DFT results

Formula	Space group	Method	Remark	Result
GaAlI2Cl2	Fmm2	HSE06 hybrid DFT	-	computed VBM–CBM gap 4.31 eV
manganese technetium oxide (Mn₂Tc₃O₈)	C2/m	r2SCAN+U	-	mean atomic volume 11.6 Å^3/atom
SnPtS₂Se₂	Pm	PBE+D3(BJ)	doubtful	static dielectric constant ε_0 22.2
iron carbide (Fe₈C)	I4/mmm	r2SCAN meta-GGA	-	mean atomic volume 11.2 Å^3/atom